LaCoPO (lanthanum cobalt oxyphosphide) (P4/nmm), (100)-oriented surface, 3.9 Å thick film by PBEsol+DMFT → Sommerfeld coefficient 2.812 mJ/(mol K²)
β-molybdenum diboride (MoB2), under an applied pressure of 10 GPa by PBEsol+DMFT → Sommerfeld coefficient 2.331 mJ/(mol K²); vs experiment: MoB2 (phase not stated) at ambient pressure: Sommerfeld coefficient 3.39 mJ/(mol K²)
Mn2C (I4/mcm) by PBEsol+DMFT → Sommerfeld coefficient 25.584 mJ/(mol K²)
Ti3In2, (10-11) surface slab, parent-cubic {411} orientation, thickness of about 8 Å, with replacement of the outermost indium by aluminum by PBEsol+DMFT → Sommerfeld coefficient 27.215 mJ/(mol K²)
Ni4AuSn5 (P4/mmm) by PBEsol+DMFT → Sommerfeld coefficient 15.07 mJ/(mol K²)
Mg6NiPtPd4 (I4/mmm), under uniaxial strain of -0.8% in the [001] direction by PBEsol+DMFT → Sommerfeld coefficient 9.17 mJ/(mol K²)
tetragonal palladium(II) oxide (PdO) by PBEsol+DMFT → Sommerfeld coefficient 1.010 mJ/(mol K²)
Nb2CrCN2 (Pm) by PBEsol+DMFT → Sommerfeld coefficient 9.066 mJ/(mol K²)
CrRh3 (Pm-3m), +1% biaxial strain in the (001) plane by PBEsol+DMFT → Sommerfeld coefficient 31.192 mJ/(mol K²)
CoAg2NiAl4 (Pmmm) by PBEsol+DMFT → Sommerfeld coefficient 9.416 mJ/(mol K²)
Rh4Co5Ni (P-6m2) by PBEsol+DMFT → Sommerfeld coefficient 138.6 mJ/(mol K²)
TiCoCu (I4mm), under an applied pressure of 2.5 GPa by PBEsol+DMFT → Sommerfeld coefficient 12.612 mJ/(mol K²)
Hf2TiW3C2 (P3m1) by PBEsol+DMFT → Sommerfeld coefficient 19.776 mJ/(mol K²)
MgV3N (Pm-3m) by PBEsol+DMFT → Sommerfeld coefficient 36.865 mJ/(mol K²)
VFe3 (Fmmm) by PBEsol+DMFT → Sommerfeld coefficient 72.92 mJ/(mol K²)
LiRuPdIn (F-43m) by PBEsol+DMFT → Sommerfeld coefficient 11.188 mJ/(mol K²)